{"formula": "tetragonal Ge1 Mg4 Si1", "sg": "P4/mmm, No. 123", "xc": "DFT-r2SCAN", "unit-cell volume [Å³]": 127.8, "number of formula units Z": 1}
{"formula": "tetragonal Ge1 Pb1 Se2", "sg": "P4/nmm, No. 129", "xc": "GAM", "unit cell volume [Å³]": 250.7, "number of atoms in the cell": 8, "volume per atom [Å³]": 31.34}
{"formula": "trigonal C2 Hf3 N4 V3", "sg": "P3m1, No. 156", "xc": "N12", "unit cell volume [Å³]": 119.6, "number of formula units Z": 1}
{"formula": "orthorhombic rhodium phosphate", "sg": "Cmcm, No. 63", "xc": "DFT-r2SCAN", "unit cell volume [Å³]": 255.4, "number of formula units Z": 4, "volume per atom [Å³]": 10.64}
{"formula": "monoclinic Ac1 Cs3 I6", "sg": "P2_1/c, No. 14", "xc": "DFT-PBE", "cell volume [Å³]": 1198, "number of formula units Z": 2}
{"formula": "hexagonal Cd2 Th1", "sg": "P6/mmm, No. 191", "xc": "PET-OMat-S (machine-learned potential)", "cell volume V (Z = 1) [Å³]": 78.07, "volume per atom [Å³]": 26.02}
{"formula": "hexagonal Ir1 Mg2 Sn1", "sg": "P6_3/mmc, No. 194", "xc": "DFT-PBEsol", "unit cell volume (8 atoms) [Å³]": 151.9}
{"formula": "orthorhombic Au5 K3 Pb1", "sg": "Imma, No. 74", "xc": "DFT-r2SCAN", "unit cell volume (Z = 4) [Å³]": 954.0}
{"formula": "fluorite-type strontium chloride", "sg": "Fm-3m, No. 225", "xc": "LAK", "cell volume (12 atoms) [Å³]": 344.7}
{"formula": "orthorhombic Mg1 O4 Si1 Zn1", "sg": "Imma, No. 74", "xc": "DFT-PBE", "conventional cell volume [Å³]": 275.7, "number of formula units Z": 4}
{"formula": "monoclinic Cl2 O5 Sb4", "sg": "P2_1/c, No. 14", "xc": "r²SCAN+rVV10", "volume of the unit cell (22 atoms) [Å³]": 425.7, "volume per atom [Å³]": 19.35}
{"formula": "hexagonal Ga1 Mg1 Sc1", "sg": "P6_3/mmc, No. 194", "xc": "DFT-r2SCAN", "volume of the unit cell (Z = 2) [Å³]": 115.1, "volume per atom [Å³]": 19.18}